DFT results

formula	symmetry	case	functional	remark	result
NaCaCoH₆	F-43m	-	MACE-MPA-0 (machine-learned potential)	-	enthalpy of formation -0.47 eV/atom
ZnRuTaO₆	P4₂nm	-	r2SCAN meta-GGA	-	energy above the convex hull 33 meV/atom; cohesive energy Ec 5.60 eV/atom; ρ_calc 7.38 g/cm3; formation energy per atom including spin-orbit coupling -1.960 eV/atom
Cu₂CdGeTe₄(103) (I-42m)/Si(100) (Fd-3m) heterostructure, lattice match 2	-	-	r2SCAN+rVV10 with HSE06 band edges	-	VBM of Cu₂CdGeTe₄ relative to Si 0.438 eV; CBM of Cu₂CdGeTe₄ relative to Si -0.153 eV
VCo₃Al₂	P4/mmm	on the lattice of ZrCo3Al2	PBEsol+SOC	-	electronic DOS in a window of about ±0.2 eV centered on the Fermi energy 0.892 states/eV per atom; highest spin magnetic moment among all atomic sites 0.679 μB; maximum absolute m_orb over all atomic sites 0.023 μB
Ag3PS4	Pmn21	Ni on Ag's site, site 4b at 0.22 0.3 0.45	r2SCAN with HSE06 band edges	-	E_ZPL (electron capture, initial charge +1) 1.57 eV; relaxation energy for electron capture in charge state +1 0.18 eV; avg. phonon energy (e⁻ capture at q = +1) 37 meV; lower-bound estimate of the Huang–Rhys parameter S for electron trapping in charge state +1 4.9; configuration-coordinate crossing-point barrier for electron capture by the +1 charge state 2.65 eV; emission maximum assuming radiative electron capture by a center of charge +1 1.39 eV
ScGa3O3	P21/m	-	r2SCAN meta-GGA	-	net magnetic moment μ 0.00 μB/atom
AgAu4Zn15	P4/mmm	-	r2SCAN meta-GGA	-	CIELAB lightness L* 93; colour parameter a* 0.00; CIELAB b* (+ yellow, − blue) 3; chroma in the CIE L*a*b* colour space 3
CdHfO₃	R-3	at 6 GPa	r2SCAN meta-GGA	-	unit-cell parameter a 5.470 Å; c-axis lattice parameter 14.65 Å; ρ_calc 8.896 g/cm3; nearest-neighbor distance averaged over all atoms 2.059 Å
Ge₅C₃	P-4m2	-	GGA-PBEsol	-	enthalpy of formation 1.05 eV/atom
KLiP₂O₆	C2/c	-	r2SCAN with spin–orbit coupling	-	SOC-induced valence-band spin splitting 0.00 meV; k-linear spin-splitting coefficient of the valence band 0.00 eV Å; conduction band spin-splitting energy 0.00 meV; conduction-band spin-splitting constant α 0.00 eV Å
Tl₂PuBr₆	P2₁/c	-	r2SCAN+U	-	Pu spin moment magnitude (with SOC) 3.84 μB; net spin magnetisation including spin-orbit coupling 3.87 μB per formula unit
La₄SbTe₂S	P2/m	-	r2SCAN+rVV10	metallic, and in good metals electrons carry most of the heat	B/G ratio 1.91; longitudinal speed of sound 4.16 km s⁻¹; shear sound velocity 2.31 km s⁻¹; Debye velocity 2.57 km s⁻¹; Debye temperature θD 241 K; lower limit of lattice thermal conductivity 0.49 W/(m K)